Calculated properties

- Ga3AlNP3 (space group P3m1), In substituting for Ga (next to 1 N), 1 in 12: r2SCAN0 computed largest energy gap near the Fermi level 0.974 eV, computed energy of the lowest unoccupied state relative to the highest occupied state 0.974 eV